DFT results

We ran HSE on Si on Hf's site next to interstitial O in monoclinic HfO2 (space group P21/c) (remark: some electrons of Si_Hf–O_i(-4) may be the host's own; Si_Hf–O_i(-4) may not be converged) and found that its metastable (3-/4-) CTL above the VBM is 5.23 eV and its metastable (3-/4-) CTL below the CBM is 0.45 eV.

When Ag9Zn2Ga (space group P4/mmm) is calculated with r²SCAN, the imaginary dielectric function ε2 (interband only) at 3 eV is 2.4 and the imaginary dielectric function ε2 (interband only) at 5 eV is 4.0.

We ran r²SCAN+U on orthorhombic HgNi3O4 (space group No. 47) and found that its maximum atomic magnetic moment μ_max is 1.68 Bohr magnetons, its Js is 0.00 T, its absolute spin polarisation at the Fermi level is 0.00 % and its energy by which FM order is favored over the best competing order is -67 meV per magnetic atom.

When rhombohedral AgGaO2 (space group No. 160) is calculated with r²SCAN, the EFG Vzz (Ag) is -11.1 ×10²¹ V/m², the Ag quadrupolar asymmetry parameter ηQ is 0.00, the EFG Vzz (Ga) is 2.63 ×10²¹ V/m², the Ga quadrupolar asymmetry parameter ηQ is 0.00, the Ga quadrupolar coupling magnitude is 10.9 MHz and the frequency of the uppermost Ga NQR line is 5.44 MHz.

When a vacant boron site in orthorhombic MgB4 (space group No. 62) (on the 8d position, fractional coordinates 0.13, 0.06, 0.44) is calculated with r²SCAN with HSE06 band edges (remark: further charges may be stable), the number of unpaired spins in charge state -1 is 0.00 and the number of unpaired spins in charge state -2 is 1.

When Cd2UO5 (space group C2/c) is calculated with r²SCAN, the cell volume per atom is 14.6 Å^3/atom.

We ran r²SCAN on orthorhombic MnRu5Ir6 (space group No. 65) and found that its Fermi-level DOS including spin-orbit effects is 0.89 per eV per atom and its binding energy per atom relative to free atoms (SOC included) is 6.09 eV atom⁻¹.

When VCrCoGa (space group F-43m) is calculated with r²SCAN, the L* is 80, the a* value is -1, the CIELAB b* is -4 and the C* value in CIELAB color space is 4.

When triclinic TaSiO4 (space group No. 1) is calculated with r²SCAN, the ΔHf is -2.91 eV atom⁻¹.

When orthorhombic RbBa2NpS5 (space group No. 71) is calculated with r²SCAN+rVV10, the EFG Vzz (Rb) is 3.43 ×10²¹ V/m², the Rb quadrupolar asymmetry parameter ηQ is 0.24, the Rb quadrupolar coupling magnitude is 11.1 MHz, the frequency of the uppermost Rb NQR line is 5.59 MHz, the EFG Vzz (Ba) is -6.80 ×10²¹ V/m² and the Ba quadrupolar asymmetry parameter ηQ is 0.27.

When monoclinic CaWN3 (space group No. 12) is calculated with r²SCAN, the W 5d electron count per atom (filled states) is 3.6, the occupied W 5d band centre relative to the VBM is -4.24 eV, the N 2p electron count per atom (filled states) is 4.1 and the occupied N 2p band centre relative to the VBM is -3.33 eV.

We ran r²SCAN on ZrTa2Mn9 (space group R-3m) and found that its resistivity × MFP, worst axis is 53.9 ×10⁻¹⁶ Ω m².

We ran HSE on monoclinic CaFeOTe (space group No. 11) (-1% biaxial strain parallel to (001)) and found that its net spin moment is 0.00 μB per atom.

We ran r²SCAN+rVV10 on Pnnm FeP2(010) on Pnma LaRhO3(110) and found that its ideal work of separation is 1.84 J/m², its smallest cross-interface atomic separation is 1.56 Å and its potential step due to the interface dipole is 1.62 eV.

When Pna21 BiInO3(010) on Pm-3m BaSnO3(110), fit 2 is calculated with r²SCAN+rVV10, the ideal work of separation is 2.58 J/m², the smallest cross-interface atomic separation is 2.09 Å and the potential step due to the interface dipole is -0.0817 eV.

When a hexagonal Pt2Si3(0001)/hexagonal V2AlC(0001) junction is calculated with r²SCAN+rVV10, the ideal work of separation is 4.35 J/m², the smallest cross-interface atomic separation is 2.39 Å and the contact potential difference (CPD) is -0.41 eV.

We ran HSE on the (100) facet of monoclinic PtPd6Au2 (space group No. 12) (slab thickness = 8.3 Å) and found that its calculated energy band gap is 0.00 eV.

We ran r²SCAN on Co2ZnAl (space group P4/mmm) and found that its resistivity × MFP, worst axis is 18.0 ×10⁻¹⁶ Ω m².

We ran r²SCAN shifted to the HSE06 gap on monoclinic AgAlSi2O6 (space group No. 15) and found that its refractive index in the long-wavelength limit is 1.62, its optical dielectric constant is 2.63, its 589 nm refractive index is 1.64, its long-wavelength birefringence is 0.020, its birefringence (λ = 589 nm) is 0.020 and its νd is 61.

When trigonal MgScTi (space group No. 156) (lattice parameters set to MgScZr values) is calculated with r²SCAN (remark: without LO-TO splitting), the highest optical phonon frequency at Γ is 224 cm^-1.

When an α-Cr2O3(0001)/cubic CdSe(111)A junction is calculated with r²SCAN+rVV10 with HSE06 band edges, the valence band discontinuity ΔEv (positive if higher in the film) is -0.995 eV and the conduction band discontinuity ΔEc (positive if higher in the film) is 2.16 eV.

We ran r²SCAN+rVV10 with HSE06 band edges on a monoclinic TaSe3(001) contact to orthorhombic Ag2SeO4(011) (remark: this method failed a lab check: a barrier's change between two metals on one substrate) and found that its n-type Schottky barrier height is 1.05 eV and its p-type Schottky barrier height is 0.99 eV.

When orthorhombic Co2CuAg3Al4 (space group No. 38) is calculated with PBEsol+DMFT, the largest local d moment surviving at long times in the paramagnet is 1.672 Bohr magnetons and the max. instantaneous d moment is 1.869 Bohr magnetons.

We ran r²SCAN shifted to the HSE06 gap on monoclinic K2LiVO4 (space group No. 12) and found that its refractive index in the long-wavelength limit is 1.75, its optical dielectric constant is 3.08, its 589 nm refractive index is 1.79, its long-wavelength birefringence is 0.019, its birefringence (λ = 589 nm) is 0.020 and its νd is 33.